Q: What does r2SCAN and HSE06 give for zinc-blende manganese sulfide?
A: The maximum longitudinal piezoelectric coefficient e33* is 0.16 C/m², the maximum longitudinal piezoelectric strain coefficient is 3.1 pC/N, the maximum shear piezoelectric charge constant is 5.4 pC/N, the magnitude of the hydrostatic piezoelectric coefficient dh is 0.0 pC/N, the maximum g33 over all directions is 45.7 mV m/N and the max. coupling kt² is 0.4 %.

Task: estimate the r²SCAN result for Ag1 Cs2 F5 (P4/mmm).
Answer: atomic volume 22.2 Å³ per atom

Q: What does HSE06 give for Ca2 Co1 Ir1 O6 (P2_1/c)?
A: The largest magnitude of the magnetisation integrated over one Co-centred atomic sphere is 2.62 Bohr magnetons, the largest magnitude of the magnetisation integrated over one Ir-centred atomic sphere is 1.21 Bohr magnetons and the largest magnitude of the magnetisation integrated over one O-centred atomic sphere is 0.22 Bohr magnetons.

Task: estimate the r²SCAN result for Hf4 Nb1 Zn5 (P4/mmm).
Answer: modulus of the Nb atomic spin moment with SO coupling 0.31 Bohr magnetons